compound & space group & theory & uMLIP-predicted melting point [K] & latent heat of fusion (universal MLIP) [kJ/mol] & volume change on melting (universal potential) [%] & observed \\
\hline
titanium diantimonide (TiSb₂) & I4/mcm & PET-MAD, by thermodynamic integration & 1285 & 72.6 & 14.2 & melting point 1010 °C (incongruent, peritectic, thermal analysis) \\
Co16 Lu15 Ni17 & F-43m & PET-OMat, by thermodynamic integration & 1183 & 869 & 8.0 & - \\
Mo1 Os1 Ta2 & Fm-3m & PET-MAD, by thermodynamic integration & 2454 & 212.8 & 6.5 & - \\